Simulation summary

Calculations on LiAg2Bi3S6 in C2/m, No. 12 with r2SCAN yield a ⟨V_Bader⟩(Li) of 4.0 Å³, a ⟨V_Bader⟩(Ag) of 19.0 Å³, a ⟨V_Bader⟩(Bi) of 21.6 Å³ and a ⟨V_Bader⟩(S) of 26.3 Å³.
Calculations on TaCu3Po4 in P-43m, No. 215 with r2SCAN+rVV10 yield a ⟨V_Bader⟩(Ta) of 17.8 Å³, a ⟨V_Bader⟩(Cu) of 17.0 Å³ and a ⟨V_Bader⟩(Po) of 37.6 Å³.